Calculated properties

crystal, space group, system, method, remark, result
AuAg3CsRbAs2, Cm, -, HSE, -, lowest ω_opt(Γ) (< 0 if imaginary) 25.40 cm-1
GaRhNiTi, F-43m, -, r²SCAN, -, ε_2^inter(3 eV) 23; ε_2^inter(5 eV) 10
KNaMoO2F4, P4/nmm, holes, HSE06 with spin–orbit coupling, "The holes are so heavy that they may hop rather than move in bands, which the calculation assumes", absolute Seebeck coefficient S(T = 300 K) at doping level N = 1e+18 cm⁻³ 766 μV/K; absolute Seebeck coefficient S(T = 300 K) at doping level N = 1e+19 cm⁻³ 568 μV/K; absolute Seebeck coefficient S(T = 300 K) at doping level N = 1e+20 cm⁻³ 370 μV/K; absolute Seebeck coefficient S(T = 300 K) at doping level N = 1e+21 cm⁻³ 176 μV/K
Al2Pt9V, P4/mmm, -, r²SCAN, -, "unsigned on-site spin magnetic moment (V, w/ SOC) 1.30 μB; net spin moment μ_S from a spin-orbit calculation 0.81 μB per formula unit"
Ga5PdPa, P4/mmm, -, "Ziman's formula (on r2SCAN's electron-phonon coupling, with PBEsol's spin-orbit correction)", -, "d ln ρ_e-ph/dT at room temperature (r2SCAN, SOC-corrected where applicable) 0.351 % per K"
WMo3Se2S6, P-6m2, -, r2SCAN+rVV10, -, "bulk/shear modulus ratio 1.43; speed of sound (longitudinal) 4.23 km s⁻¹; transverse sound velocity 2.55 km s⁻¹; average elastic wave velocity v_m 2.82 km s⁻¹; θ_D 316 K; κ_L,min 0.74 W/m·K"
CaSe2O5, Pbca, "N on O's site, site 8c at 0.24 0.13 0.77, in the growth that favours it most", r2SCAN with HSE06 band edges, -, formation energy ΔE_f with the Fermi level at the center of the bandgap 3.25 eV
Nb2ZrC3, P-3m1, -, r²SCAN, -, shear modulus G 204 GPa; E-modulus 493 GPa